Na2Al2SeS3 (C2) was studied in AK13, where its mean electronic relative permittivity equals 3.394 and its long-wavelength refractive index (mean over directions) equals 1.842.
Sr2LaIrO6 (C2/m) was studied in r2SCAN, where its quadrupole coupling size (La) equals 44.1 MHz and its highest NQR line (La) equals 9.11 MHz.